Compound & Space group & Method & Mean Bader charge (Cu) [e] & Mean Bader charge (Au) [e] \\
\hline
CuAu6 & R-3m & r2SCAN & 0.42 & -0.07 \\